Calculated properties

2H-MoTe2 (No. 194), temperature: 300, doping: 20 / r2SCAN's bands with HSE06's correction to the gap (with spin-orbit coupling) / computed bandgap including spin-orbit coupling (negative if the bands overlap): 1.17 eV